Calculated properties

KSnS3 in P-1 was studied in r2SCAN+rVV10 shifted to the HSE06 gap, where its refractive index at 589 nm (along b) equals 2.21, its refractive index at 589 nm (at 27° from a) equals 2.48 and its refractive index at 589 nm (at 13° from c) equals 2.65.
Holes in Lu6WO12 in R-3 was studied in r2SCAN + spin-orbit coupling (remark: The holes are so heavy that they may hop rather than move in bands, which the calculation assumes), where its Seebeck coefficient at 600 K (doping 1e+18 per cm³) equals 805 μV/K, its Seebeck coefficient at 600 K (doping 1e+19 per cm³) equals 607 μV/K, its Seebeck coefficient at 600 K (doping 1e+20 per cm³) equals 408 μV/K and its Seebeck coefficient at 600 K (doping 1e+21 per cm³) equals 209 μV/K.